At the r2SCAN meta-GGA level, hexagonal BaCuP (P6̄m2) shows a constant-volume heat capacity at 50 K of 27.3 J/(mol K), a constant-volume heat capacity at 100 K of 51.9 J/(mol K), a constant-volume heat capacity at 200 K of 67.2 J/(mol K), a constant-volume heat capacity at 298 K of 71.1 J/(mol K), a constant-volume heat capacity at 600 K of 73.8 J/(mol K) and a constant-volume heat capacity at 1000 K of 74.4 J/(mol K). According to PBEsol+DMFT, tetragonal NiAu₂ (I4/mmm) has an electronic heat capacity coefficient of 7.869 mJ/(mol K²). At the r2SCAN meta-GGA level, trigonal PbTc₂O₃F₆ (P3̄m1) shows an E_above_hull of 4 meV/atom, a cohesive energy of 4.59 eV atom⁻¹, a total DOS at the Fermi energy of 0.21 per eV per atom, an unrenormalized Sommerfeld coefficient γ_0 of 5.9 mJ/(mol K²), a crystal density of 4.56 g cm⁻³ and an energy of formation including the spin-orbit interaction of -2.130 eV atom⁻¹. According to PBEsol+DMFT, monoclinic NbZn (P2₁/m) has an electronic heat capacity coefficient of 3.120 mJ/(mol K²). According to r2SCAN meta-GGA, orthorhombic La₃SbO₄Cl₄ (Pmm2) has a vibrational entropy at 50 K of 31 J/(mol K), a vibrational entropy at 100 K of 108 J/(mol K), a vibrational entropy at 200 K of 246 J/(mol K), a vibrational entropy at 298 K of 347 J/(mol K), a vibrational entropy at 600 K of 542 J/(mol K) and a vibrational entropy at 1000 K of 692 J/(mol K). At the r2SCAN meta-GGA level, Sc3As2P (P-3m1) shows an E_above_hull of 3 meV/atom, a cohesive energy of 5.16 eV atom⁻¹, a total DOS at the Fermi energy of 0.11 per eV per atom, an unrenormalized Sommerfeld coefficient γ_0 of 1.56 mJ/(mol K²) and a crystal density of 4.38 g cm⁻³. According to r2SCAN meta-GGA, orthorhombic CaLaAgSi₃ (Fmmm) has an E_above_hull of 0.0 meV/atom, a cohesive energy of 4.45 eV atom⁻¹, a total DOS at the Fermi energy of 0.41 per eV per atom, an unrenormalized Sommerfeld coefficient γ_0 of 5.82 mJ/(mol K²) and a crystal density of 4.65 g cm⁻³. At the r2SCAN meta-GGA level, tetragonal SrCu₆P₂ (P4/mmm) shows an E_above_hull of 8 meV/atom, a cohesive energy of 3.91 eV atom⁻¹, a total DOS at the Fermi energy of 0.25 per eV per atom, an unrenormalized Sommerfeld coefficient γ_0 of 5.31 mJ/(mol K²) and a crystal density of 6.48 g cm⁻³. At the r2SCAN meta-GGA level, monoclinic PtCu₆Zn₂ (C2/m) shows an E_above_hull of 27 meV/atom, a cohesive energy of 3.71 eV atom⁻¹, a total DOS at the Fermi energy of 0.27 per eV per atom, an unrenormalized Sommerfeld coefficient γ_0 of 5.67 mJ/(mol K²), a crystal density of 10.57 g cm⁻³ and an energy of formation including the spin-orbit interaction of -0.148 eV atom⁻¹. At the PET-OMAD-S (machine-learned potential) level, orthorhombic Hf₃SiO₈ (Immm) shows a linear CTE α_avg (300 K) of 4.322 ×10⁻⁶ K⁻¹, an overall Grueneisen parameter (T = 300 K) of 1.033, an isobaric heat capacity C_p at T = 300 K of 222.8 J/(mol K) and a S(298.15 K) of 217.9 J/(mol K). At the r2SCAN+U level, triclinic Sc₂V₃O₈ (P1̄) shows a constant-volume heat capacity at 50 K of 16 J/(mol K), a constant-volume heat capacity at 100 K of 73 J/(mol K), a constant-volume heat capacity at 200 K of 182 J/(mol K), a constant-volume heat capacity at 298 K of 242 J/(mol K), a constant-volume heat capacity at 600 K of 299 J/(mol K) and a constant-volume heat capacity at 1000 K of 315 J/(mol K). As measured, TeO3 (R-3c) has a standard entropy of 63.48 J/(mol K) (298 K). At the GGA-PBEsol level, TeO3 (R-3c) shows a S(298.15 K) of 66.64 J/(mol K). According to r2SCAN+rVV10, rhombohedral chromium germanium telluride (CrGeTe3) (R3̄) has a constant-volume heat capacity at 50 K of 49.5 J/(mol K), a constant-volume heat capacity at 100 K of 88.0 J/(mol K), a constant-volume heat capacity at 200 K of 112.5 J/(mol K), a constant-volume heat capacity at 298 K of 119.0 J/(mol K), a constant-volume heat capacity at 600 K of 123.0 J/(mol K) and a constant-volume heat capacity at 1000 K of 124.0 J/(mol K). According to r2SCAN, harmonic, at constant volume, rhombohedral Mg₃TaON₃ (R3m) has a constant-volume heat capacity at 298 K (r2SCAN, harmonic approximation) of 144.8 J/(mol K). At the r2SCAN meta-GGA level, tetragonal WFeNi₁₄ (P4/mmm) shows an E_above_hull of 43 meV/atom, a cohesive energy of 4.87 eV atom⁻¹, a total DOS at the Fermi energy of 1.09 per eV per atom, an unrenormalized Sommerfeld coefficient γ_0 of 41.0 mJ/(mol K²), a crystal density of 10.1 g cm⁻³ and an energy of formation including the spin-orbit interaction of -0.009 eV atom⁻¹. According to r2SCAN meta-GGA, monoclinic Ti₂Ta₃Si₄ (P2₁/c) has an E_above_hull of 23 meV/atom, a cohesive energy of 6.46 eV atom⁻¹, a total DOS at the Fermi energy of 0.36 per eV per atom, an unrenormalized Sommerfeld coefficient γ_0 of 7.56 mJ/(mol K²), a crystal density of 8.89 g cm⁻³ and an energy of formation including the spin-orbit interaction of -0.694 eV atom⁻¹. At the r2SCAN meta-GGA level, cubic Sr₃BiO (Pm3̄m) shows a min. optical phonon freq. at Γ (imag. as negative) of 77.16 1/cm, a linear CTE α_avg (300 K) of 21.01 ×10⁻⁶ K⁻¹, an overall Grueneisen parameter (T = 300 K) of 1.792, an isobaric heat capacity C_p at T = 300 K of 125.55 J/(mol K) and a S(298.15 K) of 211.85 J/(mol K). According to r2SCAN meta-GGA, trigonal Zr₁₀Ga₆N (P3̄1m) has an E_above_hull of 7 meV/atom, a cohesive energy of 5.42 eV atom⁻¹, a total DOS at the Fermi energy of 0.87 per eV per atom, an unrenormalized Sommerfeld coefficient γ_0 of 35.0 mJ/(mol K²) and a crystal density of 6.91 g cm⁻³. Measurements on Ni2NbSn (Fm-3m) find a Sommerfeld coefficient of 5.16 mJ/(mol K²) (Heusler). At the PBEsol+Gutzwiller level, Ni2NbSn (Fm-3m) shows a DFT+Gutzwiller mass renormalization of 1.05, a Sommerfeld constant per mole of formula units from the Gutzwiller method of 3.7 mJ/(mol K²) and a Gutzwiller rms local moment √⟨m_z²⟩ at the most magnetic site of 1.65 μ_B. According to r2SCAN meta-GGA, NiAs-type platinum monobismuthide (PtBi) has an E_above_hull of 0.0 meV/atom, a cohesive energy of 4.26 eV atom⁻¹, a total DOS at the Fermi energy of 0.44 per eV per atom, an unrenormalized Sommerfeld coefficient γ_0 of 2.10 mJ/(mol K²), a crystal density of 14.58 g cm⁻³ and an energy of formation including the spin-orbit interaction of -0.150 eV atom⁻¹. At the PBEsol+DMFT level, orthorhombic CoTe₅ (Cmmm) shows an electronic heat capacity coefficient of 10.554 mJ/(mol K²). At the r2SCAN meta-GGA level, Rh2AuSn (Fm-3m) shows an E_above_hull of 38 meV/atom, a cohesive energy of 4.63 eV atom⁻¹, a total DOS at the Fermi energy of 0.31 per eV per atom, an unrenormalized Sommerfeld coefficient γ_0 of 2.92 mJ/(mol K²), a crystal density of 13.48 g cm⁻³ and an energy of formation including the spin-orbit interaction of -0.246 eV atom⁻¹. According to PBEsol+DMFT, TiF (R-3m) has an electronic heat capacity coefficient of 1.630 mJ/(mol K²). According to PBEsol+DMFT, cubic TiRhAgSn (F4̄3m) has an electronic heat capacity coefficient of 3.400 mJ/(mol K²). At the r2SCAN meta-GGA level, BaPt2Zn (R-3m) shows an E_above_hull of 93 meV/atom, a cohesive energy of 4.45 eV atom⁻¹, a total DOS at the Fermi energy of 0.49 per eV per atom, an unrenormalized Sommerfeld coefficient γ_0 of 4.68 mJ/(mol K²), a crystal density of 10.3 g cm⁻³ and an energy of formation including the spin-orbit interaction of -0.695 eV atom⁻¹. According to r2SCAN meta-GGA, orthorhombic MgNiSn₂ (Cmcm) has an E_above_hull of 90 meV/atom, a cohesive energy of 3.34 eV atom⁻¹, a total DOS at the Fermi energy of 0.37 per eV per atom, an unrenormalized Sommerfeld coefficient γ_0 of 3.52 mJ/(mol K²), a crystal density of 6.74 g cm⁻³ and an energy of formation including the spin-orbit interaction of -0.113 eV atom⁻¹. According to r2SCAN+rVV10, monoclinic niobium oxytriiodide (NbOI3) (C2) has a constant-volume heat capacity at 50 K of 55.0 J/(mol K), a constant-volume heat capacity at 100 K of 84.5 J/(mol K), a constant-volume heat capacity at 200 K of 106.5 J/(mol K), a constant-volume heat capacity at 298 K of 114.5 J/(mol K), a constant-volume heat capacity at 600 K of 121.5 J/(mol K) and a constant-volume heat capacity at 1000 K of 123.5 J/(mol K). At the r2SCAN meta-GGA level, Tl4PbCdO8 (R3m) shows an E_above_hull of 62 meV/atom, a cohesive energy of 3.35 eV atom⁻¹, a total DOS at the Fermi energy of 0.05 per eV per atom, an unrenormalized Sommerfeld coefficient γ_0 of 1.5 mJ/(mol K²), a crystal density of 9.36 g cm⁻³ and an energy of formation including the spin-orbit interaction of -0.806 eV atom⁻¹. At the r2SCAN+U level, triclinic Mg₂MnNbO₆ (P1) shows a constant-volume heat capacity at 50 K of 14 J/(mol K), a constant-volume heat capacity at 100 K of 59 J/(mol K), a constant-volume heat capacity at 200 K of 143 J/(mol K), a constant-volume heat capacity at 298 K of 187 J/(mol K), a constant-volume heat capacity at 600 K of 230 J/(mol K) and a constant-volume heat capacity at 1000 K of 242 J/(mol K). At the r2SCAN+U level, trigonal Ac₃Ni₂MnO₉ (P3̄m1) shows an E_above_hull of 9 meV/atom, a total DOS at the Fermi energy of 0.07 per eV per atom, an unrenormalized Sommerfeld coefficient γ_0 of 2.4 mJ/(mol K²), a crystal density of 9.16 g cm⁻³ and an energy of formation including the spin-orbit interaction of -2.709 eV atom⁻¹. According to r2SCAN meta-GGA, La2Ni6AlSi (C2/m) has an E_above_hull of 85 meV/atom, a cohesive energy of 4.83 eV atom⁻¹, a total DOS at the Fermi energy of 0.65 per eV per atom, an unrenormalized Sommerfeld coefficient γ_0 of 15.2 mJ/(mol K²) and a crystal density of 6.84 g cm⁻³. According to r2SCAN, harmonic, trigonal Al₂WO₆ (P3̄1m) has a r2SCAN first phonon gap ω_top/ω_bottom (no gap = 1) of 1.01, a ZPVE (r²SCAN) of 85.5 meV/atom and a r2SCAN phonon entropy S_ph(298 K) of 112.5 J/(mol K).